DFT results

Task: estimate the WC result for Hf6ZnBi2 [P-62m].
Answer: cell volume V (9 atoms) 193.2 Å³

Task: estimate the DFT (r2SCAN) result for Y2Zr7P10 [C2/m].
Answer: unit-cell volume (38 atoms) 769.9 Å³ and volume per atom 20.26 Å³

Task: estimate the DFT (r2SCAN) result for MnCoGa [P3m1].
Answer: cell volume V 73.98 Å³ and number of atoms in the cell 6

Task: estimate the DFT (r2SCAN) result for BeSiO3 [Ibam].
Answer: unit cell volume 420.8 Å³ and number of atoms in the cell 40